Simulation summary

Compound & Symmetry & Method & Result \\
\hline
Nb$_4$Mo$_2$C$_3$As$_3$ & C2/c & r2SCAN meta-GGA & plasma frequency 2.91 eV; square root of the mean-square Fermi velocity 3.04 ×10⁵ m/s; product of resistivity and mean free path 18.9 ×10⁻¹⁶ Ω m²; ħω_p,min 2.66 eV; largest principal plasma frequency 3.04 eV; ρλ product along the best axis 17.1 ×10⁻¹⁶ Ω m² \\
Ag$_5$Se & P-62m & r2SCAN meta-GGA & plasma frequency 3.91 eV; square root of the mean-square Fermi velocity 7.90 ×10⁵ m/s; product of resistivity and mean free path 25.7 ×10⁻¹⁶ Ω m²; ħω_p,min 3.39 eV; largest principal plasma frequency 4.78 eV; ρλ product along the best axis 16.8 ×10⁻¹⁶ Ω m² \\
Y$_2$Co$_3$AlGe$_4$ & P-4m2 & r2SCAN meta-GGA & plasma frequency 3.93 eV; square root of the mean-square Fermi velocity 4.56 ×10⁵ m/s; product of resistivity and mean free path 15.4 ×10⁻¹⁶ Ω m²; ħω_p,min 1.82 eV; largest principal plasma frequency 4.64 eV; ρλ product along the best axis 11.1 ×10⁻¹⁶ Ω m² \\
Cr$_2$PtN & Pmmn & r2SCAN meta-GGA & plasma frequency 2.96 eV; square root of the mean-square Fermi velocity 3.27 ×10⁵ m/s; product of resistivity and mean free path 21.0 ×10⁻¹⁶ Ω m²; ħω_p,min 0.50 eV; largest principal plasma frequency 4.11 eV; ρλ product along the best axis 11.2 ×10⁻¹⁶ Ω m² \\
lanthanum ruthenium platinum chloride La6Ru2PtCl3 & C2/m, no. 12 & r2SCAN+rVV10 & plasma frequency 2.63 eV; square root of the mean-square Fermi velocity 4.60 ×10⁵ m/s; product of resistivity and mean free path 34.5 ×10⁻¹⁶ Ω m²; ħω_p,min 0.79 eV; largest principal plasma frequency 3.18 eV; ρλ product along the best axis 23.8 ×10⁻¹⁶ Ω m² \\
Sr$_2$Ga$_2$Al$_3$ & C2/m & r2SCAN meta-GGA & plasma frequency 3.70 eV; square root of the mean-square Fermi velocity 5.69 ×10⁵ m/s; product of resistivity and mean free path 22.0 ×10⁻¹⁶ Ω m²; ħω_p,min 2.93 eV; largest principal plasma frequency 4.26 eV; ρλ product along the best axis 17.4 ×10⁻¹⁶ Ω m² \\
HfZrSb & Pnma & r2SCAN meta-GGA & plasma frequency 2.85 eV; square root of the mean-square Fermi velocity 3.01 ×10⁵ m/s; product of resistivity and mean free path 19.7 ×10⁻¹⁶ Ω m²; ħω_p,min 2.57 eV; largest principal plasma frequency 3.25 eV; ρλ product along the best axis 15.4 ×10⁻¹⁶ Ω m² \\
La$_6$CuAl & I4/mmm & r2SCAN meta-GGA & plasma frequency 2.50 eV; square root of the mean-square Fermi velocity 2.63 ×10⁵ m/s; product of resistivity and mean free path 23.2 ×10⁻¹⁶ Ω m²; ħω_p,min 1.86 eV; largest principal plasma frequency 2.77 eV; ρλ product along the best axis 19.9 ×10⁻¹⁶ Ω m² \\
Li$_{13}$Sn$_5$ & P-3m1 & r2SCAN meta-GGA & plasma frequency 3.93 eV; square root of the mean-square Fermi velocity 7.93 ×10⁵ m/s; product of resistivity and mean free path 25.5 ×10⁻¹⁶ Ω m²; ħω_p,min 2.82 eV; largest principal plasma frequency 4.38 eV; ρλ product along the best axis 20.9 ×10⁻¹⁶ Ω m² \\
La$_3$SiN & P4/mbm & r2SCAN+rVV10 & plasma frequency 3.10 eV; square root of the mean-square Fermi velocity 3.86 ×10⁵ m/s; product of resistivity and mean free path 21.3 ×10⁻¹⁶ Ω m²; ħω_p,min 2.91 eV; largest principal plasma frequency 3.44 eV; ρλ product along the best axis 17.1 ×10⁻¹⁶ Ω m² \\
GdOs$_2$B$_2$ & Fddd & r2SCAN meta-GGA & plasma frequency 2.88 eV; square root of the mean-square Fermi velocity 4.02 ×10⁵ m/s; product of resistivity and mean free path 26.1 ×10⁻¹⁶ Ω m²; ħω_p,min 1.94 eV; largest principal plasma frequency 3.36 eV; ρλ product along the best axis 20.1 ×10⁻¹⁶ Ω m² \\
NiIr$_2$O$_6$ & P4$_2$/mnm & r2SCAN+U & plasma frequency 1.47 eV; square root of the mean-square Fermi velocity 1.81 ×10⁵ m/s; product of resistivity and mean free path 46.6 ×10⁻¹⁶ Ω m²; ħω_p,min 1.02 eV; largest principal plasma frequency 1.65 eV; ρλ product along the best axis 38.7 ×10⁻¹⁶ Ω m² \\
Hf2Pd2Cu2InAl & P-4m2 & r2SCAN meta-GGA & plasma frequency 4.03 eV; square root of the mean-square Fermi velocity 5.36 ×10⁵ m/s; product of resistivity and mean free path 17.1 ×10⁻¹⁶ Ω m²; ħω_p,min 3.79 eV; largest principal plasma frequency 4.14 eV; ρλ product along the best axis 16.2 ×10⁻¹⁶ Ω m² \\
Ti2AgN & Cmcm & r2SCAN meta-GGA & plasma frequency 2.67 eV; square root of the mean-square Fermi velocity 2.96 ×10⁵ m/s; product of resistivity and mean free path 22.2 ×10⁻¹⁶ Ω m²; ħω_p,min 1.85 eV; largest principal plasma frequency 3.29 eV; ρλ product along the best axis 14.9 ×10⁻¹⁶ Ω m² \\
SrPtIn$_4$ & Pmma & r2SCAN meta-GGA & plasma frequency 3.82 eV; square root of the mean-square Fermi velocity 6.28 ×10⁵ m/s; product of resistivity and mean free path 23.2 ×10⁻¹⁶ Ω m²; ħω_p,min 3.61 eV; largest principal plasma frequency 4.02 eV; ρλ product along the best axis 22.3 ×10⁻¹⁶ Ω m² \\
Hf$_8$Pd$_3$Ag & P4/mmm & r2SCAN meta-GGA & plasma frequency 3.86 eV; square root of the mean-square Fermi velocity 4.54 ×10⁵ m/s; product of resistivity and mean free path 16.4 ×10⁻¹⁶ Ω m²; ħω_p,min 2.71 eV; largest principal plasma frequency 4.33 eV; ρλ product along the best axis 12.9 ×10⁻¹⁶ Ω m² \\
Fe$_2$Rh & I4/mmm & r2SCAN meta-GGA & plasma frequency 6.06 eV; square root of the mean-square Fermi velocity 5.83 ×10⁵ m/s; product of resistivity and mean free path 9.92 ×10⁻¹⁶ Ω m²; ħω_p,min 6.03 eV; largest principal plasma frequency 6.14 eV; ρλ product along the best axis 9.39 ×10⁻¹⁶ Ω m² \\
Mn$_4$GeSe$_8$ & F-43m & r2SCAN meta-GGA & plasma frequency 2.51 eV; square root of the mean-square Fermi velocity 3.94 ×10⁵ m/s; product of resistivity and mean free path 33.2 ×10⁻¹⁶ Ω m²; current spin polarisation P 29 % \\
MgRh5Zn6 & Immm & r2SCAN meta-GGA & plasma frequency 4.46 eV; square root of the mean-square Fermi velocity 5.94 ×10⁵ m/s; product of resistivity and mean free path 16.4 ×10⁻¹⁶ Ω m²; ħω_p,min 4.13 eV; largest principal plasma frequency 4.98 eV; ρλ product along the best axis 14.7 ×10⁻¹⁶ Ω m² \\
LaSbO & I4/mmm & r2SCAN meta-GGA & plasma frequency 5.09 eV; square root of the mean-square Fermi velocity 11.2 ×10⁵ m/s; product of resistivity and mean free path 24.9 ×10⁻¹⁶ Ω m²; ħω_p,min 0.83 eV; largest principal plasma frequency 6.21 eV; ρλ product along the best axis 17.1 ×10⁻¹⁶ Ω m² \\
Sc3PdZn3Ge2 & P-62m & r2SCAN meta-GGA & plasma frequency 2.89 eV; square root of the mean-square Fermi velocity 3.94 ×10⁵ m/s; product of resistivity and mean free path 25.3 ×10⁻¹⁶ Ω m²; ħω_p,min 2.47 eV; largest principal plasma frequency 3.58 eV; ρλ product along the best axis 16.2 ×10⁻¹⁶ Ω m² \\
Sc2Rh3Si & P63/mmc & r2SCAN meta-GGA & plasma frequency 3.30 eV; square root of the mean-square Fermi velocity 3.55 ×10⁵ m/s; product of resistivity and mean free path 17.4 ×10⁻¹⁶ Ω m²; ħω_p,min 2.41 eV; largest principal plasma frequency 4.59 eV; ρλ product along the best axis 10.4 ×10⁻¹⁶ Ω m² \\
ordered HfNi$_2$Ga$_{0.5}$Al$_{0.5}$ & P-3m1 & r2SCAN meta-GGA & plasma frequency 4.44 eV; square root of the mean-square Fermi velocity 4.25 ×10⁵ m/s; product of resistivity and mean free path 11.4 ×10⁻¹⁶ Ω m²; ħω_p,min 3.48 eV; largest principal plasma frequency 4.85 eV; ρλ product along the best axis 9.70 ×10⁻¹⁶ Ω m² \\
ScMgIr & I4mm & r2SCAN meta-GGA & plasma frequency 0.82 eV; square root of the mean-square Fermi velocity 3.24 ×10⁵ m/s; product of resistivity and mean free path 279 ×10⁻¹⁶ Ω m²; ħω_p,min 0.69 eV; largest principal plasma frequency 1.03 eV; ρλ product along the best axis 199 ×10⁻¹⁶ Ω m² \\
Ba$_5$Ga$_5$Bi & P-6m2 & r2SCAN meta-GGA & plasma frequency 1.23 eV; square root of the mean-square Fermi velocity 2.86 ×10⁵ m/s; product of resistivity and mean free path 97.5 ×10⁻¹⁶ Ω m²; ħω_p,min 1.11 eV; largest principal plasma frequency 1.28 eV; ρλ product along the best axis 92.9 ×10⁻¹⁶ Ω m² \\
ScZr$_2$Zn & Cm & r2SCAN meta-GGA & plasma frequency 2.60 eV; square root of the mean-square Fermi velocity 2.60 ×10⁵ m/s; product of resistivity and mean free path 20.5 ×10⁻¹⁶ Ω m²; ħω_p,min 2.22 eV; largest principal plasma frequency 3.06 eV; ρλ product along the best axis 16.1 ×10⁻¹⁶ Ω m² \\
Ca$_3$Ag$_4$Si$_4$ & Immm & r2SCAN meta-GGA & plasma frequency 4.33 eV; square root of the mean-square Fermi velocity 5.94 ×10⁵ m/s; product of resistivity and mean free path 16.4 ×10⁻¹⁶ Ω m²; ħω_p,min 4.15 eV; largest principal plasma frequency 4.52 eV; ρλ product along the best axis 15.4 ×10⁻¹⁶ Ω m² \\
Mo$_5$B$_2$P & I4/mcm & r2SCAN meta-GGA & plasma frequency 4.90 eV; square root of the mean-square Fermi velocity 4.30 ×10⁵ m/s; product of resistivity and mean free path 9.43 ×10⁻¹⁶ Ω m²; ħω_p,min 4.85 eV; largest principal plasma frequency 5.01 eV; ρλ product along the best axis 8.72 ×10⁻¹⁶ Ω m² \\
NaPu4Br10 & I4/m & r2SCAN+U & plasma frequency 0.32 eV; square root of the mean-square Fermi velocity 0.35 ×10⁵ m/s; product of resistivity and mean free path 184 ×10⁻¹⁶ Ω m²; ħω_p,min 0.32 eV; largest principal plasma frequency 0.33 eV; ρλ product along the best axis 177 ×10⁻¹⁶ Ω m² \\
RbCuPtSe3 & P21/m & r2SCAN+rVV10 & plasma frequency 1.13 eV; square root of the mean-square Fermi velocity 2.02 ×10⁵ m/s; product of resistivity and mean free path 83.8 ×10⁻¹⁶ Ω m²; ħω_p,min 0.20 eV; largest principal plasma frequency 1.82 eV; ρλ product along the best axis 34.8 ×10⁻¹⁶ Ω m² \\
Ti$_4$Mn$_3$Cu & P4/mmm & r2SCAN meta-GGA & plasma frequency 3.69 eV; square root of the mean-square Fermi velocity 2.95 ×10⁵ m/s; product of resistivity and mean free path 11.7 ×10⁻¹⁶ Ω m²; ħω_p,min 3.36 eV; largest principal plasma frequency 3.85 eV; ρλ product along the best axis 10.4 ×10⁻¹⁶ Ω m² \\
VMnSi & P-62m & r2SCAN meta-GGA & plasma frequency 1.71 eV; square root of the mean-square Fermi velocity 1.44 ×10⁵ m/s; product of resistivity and mean free path 26.9 ×10⁻¹⁶ Ω m²; ħω_p,min 1.47 eV; largest principal plasma frequency 2.11 eV; ρλ product along the best axis 20.3 ×10⁻¹⁶ Ω m² \\